First-principles data

We ran HSE06 hybrid DFT on the carbon–nitrogen complex (C_{O}–N_{O}) in monoclinic HfO2 [P21/c, no. 14] (remark: C_O–N_O(+7) may not be converged; a level of C_O–N_O may be missing) and found that its metastable transition level (+7/+6) above Ev is 0.96 eV and its metastable transition level (+7/+6) below Ec is 4.72 eV.
When the carbon–hydrogen complex (C_{Al}–H_{i}) in alpha-Al2O3 [R-3c, no. 167] is calculated with r2SCAN meta-GGA (remark: C_Al–H_i(-2) has rearranged away from the named sites), the metastable double acceptor level (-1/-2) above Ev is 4.92 eV.